{"compound": "amorphous Al79Ba21 oxide", "method": "r2SCAN+rVV10", "remark": "a learned potential made the glass", "vibrational entropy at 300 K [k_B per atom]": 2.07, "zero-point energy [meV/atom]": 82.3}
{"compound": "B0.66Ba0.17Si0.17O1.5 glass", "method": "r2SCAN+rVV10", "remark": "a learned potential made the glass", "vibrational entropy at 300 K [k_B per atom]": 1.89, "zero-point energy [meV/atom]": 113}
{"compound": "Si0.66Na0.34O1.49 glass", "method": "r2SCAN+rVV10", "remark": "a learned potential made the glass", "vibrational entropy at 300 K [k_B per atom]": 2.08, "zero-point energy [meV/atom]": 91.9}
{"compound": "Se0.57Ge0.25Sb0.18 glass", "method": "r2SCAN+rVV10", "remark": "a learned potential made the glass", "vibrational entropy at 300 K [k_B per atom]": 5.05, "zero-point energy [meV/atom]": 25.1}
{"compound": "hafnium aluminum oxynitride glass (Al/(Hf+Al) = 0.35, N/(N+O) = 0.5)", "method": "r2SCAN+rVV10", "remark": "a learned potential made the glass", "vibrational entropy at 300 K [k_B per atom]": 2.20, "zero-point energy [meV/atom]": 75.3}
{"compound": "Ta0.72Zr0.28O2.36 glass", "method": "r2SCAN+rVV10", "remark": "a learned potential made the glass", "vibrational entropy at 300 K [k_B per atom]": 2.42, "zero-point energy [meV/atom]": 70.8}
{"compound": "a-Fe₈₂B₁₄Si₄", "method": "DFT (r2SCAN)", "remark": "a learned potential made the glass", "vibrational entropy at 300 K [k_B per atom]": 3.08, "zero-point energy [meV/atom]": 46.4}
{"compound": "Si0.62B0.21Zr0.17O1.9 glass", "method": "r2SCAN+rVV10", "remark": "a learned potential made the glass", "vibrational entropy at 300 K [k_B per atom]": 1.79, "zero-point energy [meV/atom]": 103}
{"compound": "silicon-hydrogen glass (95 at.% Si and 5 at.% H, 2.312 g/cm3)", "method": "r2SCAN+rVV10", "remark": "a learned potential made the glass", "vibrational entropy at 300 K [k_B per atom]": 2.41, "zero-point energy [meV/atom]": 65.9}
{"compound": "amorphous Si74C26 at 2.414 g/cm³", "method": "r2SCAN+rVV10", "remark": "a learned potential made the glass", "vibrational entropy at 300 K [k_B per atom]": 1.88, "zero-point energy [meV/atom]": 77.0}
{"compound": "Se0.68As0.24Te0.08 glass", "method": "r2SCAN+rVV10", "remark": "a learned potential made the glass", "vibrational entropy at 300 K [k_B per atom]": 5.28, "zero-point energy [meV/atom]": 24.4}
{"compound": "glassy Cu0.64La0.23Mg0.13", "method": "DFT (r2SCAN)", "remark": "a learned potential made the glass", "vibrational entropy at 300 K [k_B per atom]": 4.85, "zero-point energy [meV/atom]": 24.6}
{"compound": "Hf0.6Sr0.35Sc0.05O1.63 glass", "method": "r2SCAN+rVV10", "remark": "a learned potential made the glass", "vibrational entropy at 300 K [k_B per atom]": 2.72, "zero-point energy [meV/atom]": 61.1}
{"compound": "Se0.47Te0.26Ge0.15Sb0.12 glass", "method": "r2SCAN+rVV10", "remark": "a learned potential made the glass", "vibrational entropy at 300 K [k_B per atom]": 5.36, "zero-point energy [meV/atom]": 23.4}
{"compound": "amorphous Ta40W40Si10C10", "method": "DFT (r2SCAN)", "remark": "a learned potential made the glass", "vibrational entropy at 300 K [k_B per atom]": 4.03, "zero-point energy [meV/atom]": 36.8}
{"compound": "Te0.65Sb0.22Se0.13 glass", "method": "r2SCAN+rVV10", "remark": "a learned potential made the glass", "vibrational entropy at 300 K [k_B per atom]": 6.06, "zero-point energy [meV/atom]": 17.1}